Computed values

We ran r2SCAN on RbV3O8 (#11) and found that its shear modulus is 17.0 GPa, its Young's modulus is 43.4 GPa, its Poisson ratio is 0.27, its density is 3.66 g/cm³, its hydrostatic bulk modulus is 28.1 GPa and its universal anisotropy index is 6.3. When CdGeI4 (#12) is calculated with r2SCAN+rVV10, the shear modulus is 9 GPa and the Young's modulus is 24 GPa.